SrCrHO2 (#20) | DFT (PBE) | cell volume V 471.6 Å³ | number of formula units Z 8
Ru2SnTe (Pmn21) | r²SCAN+rVV10 | unit-cell volume (8 atoms) 147.0 Å³ | volume per atom 18.38 Å³